Simulation summary

HgBiOSe (space group #5) by TM (remark: doubtful) → volume 21.3 Å³/atom